Computed values

Compound	Symmetry	Case	Method	Result
L12 YAl3	Pm-3m	element: Al	PBEsol, harmonic	DFT-PBEsol per-axis ⟨u²⟩^(1/2) of Al at T = 298 K 0.089 angstrom
Cs2YbCl4	No. 139	(211) slab	r2SCAN+rVV10	surface energy per unit area 0.36 J m-2
CeNiSi2	No. 63	-	r²SCAN	highest magnetic moment on any atom 0.64 Bohr magnetons; μ_0M_s 0.00 T; spin polarization ratio at the Fermi energy (absolute value) 0.0 %; energetic preference for ferromagnetism over the lowest-lying alternative ordering -14 meV per magnetic atom
Mg4TeSe3	I-42m	-	a fit to the RPA's screening (on r2SCAN's bands)	range-separation parameter 1.13 Å⁻¹
RbVCrO6	No. 74	at 4 gigapascals	LDA	electron band mass 0.49 m_e
BaYO(BO3)	P-6m2	-	HSE06	computed smallest direct gap 5.68 eV
Fe4Co4Rh	No. 127	-	r²SCAN	highest magnetic moment on any atom 3.16 Bohr magnetons; μ_0M_s 2.25 T; spin polarization ratio at the Fermi energy (absolute value) 56 %; energetic preference for ferromagnetism over the lowest-lying alternative ordering 62 meV per magnetic atom
TeSe5	No. 3	-	optB86b-vdW	magnetic moment per atom 0.00 μB per atom